| Crystal | Symmetry | Functional | E_above_hull [meV per atom] | Cohesive energy of the solid [eV per atom] | Electronic DOS g(EF) [per eV per atom] | Unenhanced Sommerfeld coefficient γ [mJ/(mol K²)] | Mass per unit volume [g/cc] | Spin-orbit-corrected formation energy per atom [eV per atom] |
|---|---|---|---|---|---|---|---|---|
| SrIrIn3 | No. 62 | DFT (r2SCAN) | 18 | 3.70 | 0.52 | 6.10 | 8.39 | -0.476 |